Computed values

Compound; Space group; Case; Method; Result
SbTeO; I4/mmm; -; mBEEF; DOS within ~0.2 eV of E_F 0.146 states/eV per atom
ScZr2N3; No. 164; -; PBEsol; "DOS within ~0.2 eV of E_F 0.262 states/eV per atom; Hill shear modulus 169.2 GPa; Young's modulus E in the Hill approximation 413.9 GPa; c11 468.3 GPa; c12 131.4 GPa; c13 149.2 GPa"
TaHfWMo; F-43m; -; TM; "DOS within ~0.2 eV of E_F 1.154 states/eV per atom; mean magnitude of the group velocity on the Fermi surface 5.494 10⁵ m/s"
Hf4AsGeN2; No. 187; lattice parameters set to Hf4AuGeN2 values; WC; DOS within ~0.2 eV of E_F 0.364 states/eV per atom
SrNi2Ga2; I4/mmm; -; r²SCAN; DOS within ~0.2 eV of E_F 0.702 states/eV per atom
Ti2InGa; P4/mmm; (110) surface, 8.1 Å film; r²SCAN; DOS within ~0.2 eV of E_F 0.991 states/eV per atom
Zr6MnSn2; No. 189; 8 GPa; LDA; DOS within ~0.2 eV of E_F 1.067 states/eV per atom
Ca3ScAu4; No. 123; -; PBEsol; DOS within ~0.2 eV of E_F 0.700 states/eV per atom
TiMo2; No. 139; (110) surface, film 4.4 angstroms in thickness; MVS; DOS within ~0.2 eV of E_F 1.412 states/eV per atom
PtSbSe; P213; (001) surface, 6.3 Å film; rev-vdW-DF2; DOS within ~0.2 eV of E_F 0.721 states/eV per atom
GaBiS; R-3m; -; LDA; DOS within ~0.2 eV of E_F 0.266 states/eV per atom
Pt2Pd3Si4; No. 156; 2.5 GPa; r²SCAN+D3(BJ)-ATM+SOC; DOS within ~0.2 eV of E_F 0.368 states/eV per atom